{"compound": "LiGaO₂ (lithium gallium oxide)", "space_group": "Pna2₁", "measured": "band gap = 5.6 eV (orthorhombic)", "method": "G0W0 with spin-orbit coupling", "calculated band gap [eV]": 6.20}
{"compound": "CV₂", "system": "slab model of the (110) surface, ≈7 Å thick, V → Mo substitution at the outermost V sites", "method": "DFT-HSE06", "calculated band gap [eV]": 0.00}
{"compound": "CuIrS₂", "space_group": "C2/m", "method": "DFT-HSE06", "calculated band gap [eV]": 1.39}
{"compound": "LuSbO₄", "space_group": "P2/c", "method": "DD-r2SCANH with spin-orbit coupling", "calculated band gap [eV]": 5.54}
{"compound": "BaPb2Br5Cl", "space_group": "Cm", "method": "DFT-HSE06", "calculated band gap [eV]": 4.21}
{"compound": "NbTa₃Co₇Cu", "space_group": "P3m1", "method": "PBEsol+DMFT", "calculated band gap [eV]": 0.00}
{"compound": "D022 zirconium trialuminide", "measured": "ZrAl3 (tetragonal, I4/mmm): band gap = 0 eV (a metal, no gap)", "method": "OFR2", "calculated band gap [eV]": 0.00}
{"compound": "Ni6SnGe", "space_group": "P-6m2", "method": "DFT-HSE06", "calculated band gap [eV]": 0.00}